| Formula | Symmetry | Functional | Result |
|---|---|---|---|
| V₂CSi | Pmn2₁ | DFT (PBEsol) | conventional cell volume (Z = 2) 90.08 Å³ |
| intermetallic NiCu₅Pd₃ | Imm2 | SevenNet-0 (machine-learned potential) | conventional cell volume (Z = 2) 233.7 Å³ |
| CsLiPdO₂ (cesium lithium palladium oxide) | C2/m | mBEEF | conventional cell volume 376.6 Å³; number of formula units Z 4; volume per atom 18.83 Å³ |
| intermetallic GdPtPb | P6̄2m | r2SCAN meta-GGA | conventional cell volume (Z = 3) 207.5 Å³; volume per atom 23.06 Å³ |
| Fe2CoMn | R3m | PET-OMat-S (machine-learned potential) | conventional cell volume (hexagonal axes) 124.2 Å³; number of formula units Z 3 |
| D023 ZrAl₃ | - | vdW-DF-cx | conventional cell volume 275.5 Å³; number of atoms in the cell 16; volume per atom 17.22 Å³ |
| Gd₂O₃ (gadolinium oxide) | Ia3̄ | rigid-ion Morse (force field) | conventional cell volume (Z = 16) 1261 Å³ |
| 2H-PbI2 | P-3m1 | r2SCAN+rVV10 | conventional cell volume 127.9 Å³; number of formula units Z 1 |
| LaYN₂ (lanthanum yttrium nitride) | P4/mmm | DFT-LDA | conventional cell volume (4 atoms) 63.89 Å³ |
| CsNa2Sb | Fm-3m | PET-OMat-S (machine-learned potential) | conventional cell volume (16 atoms) 540.6 Å³ |
| intermetallic AgZrPd₂ | P6₃/mmc | r2SCAN meta-GGA | conventional cell volume 143.3 Å³; number of atoms in the cell 8 |
| Rb₂ZnCl₄ (rubidium zinc chloride) | I4/mmm | AM05 | conventional cell volume (14 atoms) 403.0 Å³ |
| HgO (mercury oxide) | R3m | DFT (PBEsol) | conventional cell volume (hexagonal axes, Z = 9) 310.1 Å³ |
| intermetallic Ti₂TaAl₃ | Cmmm | r2SCAN meta-GGA | conventional cell volume 193.8 Å³; number of formula units Z 2; volume per atom 16.15 Å³ |
| V8O9 | P-1 | r2SCAN+U | conventional cell volume 174.2 Å³; number of atoms in the cell 17 |
| Ho2Ag4InAl | P4/mmm | r2SCAN meta-GGA | conventional cell volume 159.8 Å³; number of formula units Z 1 |